cubic TaV4Mn intermetallic in F-43m, cubic, double counting: fixed, bands: r2scan, kelvin: 600 / r2SCAN+DMFT at 600 K with a fixed double counting / relative DMFT spectral weight of the magnetic ions at the poorer gap edge (taken as 0 for no gap or a gap set by a wide band): 0.00 %
cubic manganese titanium germanide (Mn2TiGe) in Fm-3m, cubic, double counting: fixed, bands: r2scan, kelvin: 600 / r2SCAN+DMFT at 600 K with a fixed double counting / relative DMFT spectral weight of the magnetic ions at the poorer gap edge (taken as 0 for no gap or a gap set by a wide band): 0.00 %
monoclinic Ni2O8Te3 in C2/c, monoclinic, u: 7.0, double counting: following, bands: r2scan, kelvin: 600 / r2SCAN+DMFT at 600 K with U = 7 eV / relative DMFT spectral weight of the magnetic ions at the poorer gap edge (taken as 0 for no gap or a gap set by a wide band): 10 %
rhombohedral manganese iron silicide (MnFe3Si4) in R3, rhombohedral / r2SCAN+DMFT at 600 K with a fixed double counting / relative DMFT spectral weight of the magnetic ions at the poorer gap edge (taken as 0 for no gap or a gap set by a wide band): 0.00 % / DMFT lasting moment m averaged over the Fe sites: 0.17 Bohr magnetons